First-principles data

- ZrS3 in Cmcm, F on S's site, site 4c at 0 0.72 0.25: HSE06 (remark: further charges may be stable) (+/-) defect level above the top of the valence band 1.64 eV, (+/-) defect level below the bottom of the conduction band 0.19 eV
- ordered Hf0.5Zr0.5O2 in Pc, defect pair of La substituting for Zr and C substituting for O, alloy with ordered site occupancy: r²SCAN (+/0) defect level above the top of the valence band 2.28 eV, (0/-) defect level above the top of the valence band 2.54 eV, (-/3-) defect level above the top of the valence band 2.93 eV
- antifluorite Be2C, Cu substituting for Be: HSE06 (0/-) defect level above the top of the valence band 0.05 eV, (0/-) defect level below the bottom of the conduction band 1.86 eV
- In1 P1, defect pair of a vacancy on the In sublattice and Sn substituting for In: r²SCAN (remark: Sn_In–v_In(+1) can rearrange into a lower defect; Sn_In–v_In(0) can rearrange into a lower defect; Sn_In–v_In can rearrange into a lower defect) (+/0) defect level above the top of the valence band -0.08 eV